Simulation summary

At the DFT-LDA level, MoCaS4 in I41/a, no. 88 shows a harmonic mean of the directional hole effective masses of 0.990 m_e, a G_H of 13.99 GPa, a Hill Young's modulus E_H of 38.36 GPa, a C11 of 76.82 GPa and a C12 of 40.04 GPa.

According to DFT-LDA, Ba2Sr2SeSTe2 in Pmm2 (1 + 1 superlattice) has a harmonic mean of the directional hole effective masses of 0.411 m_e.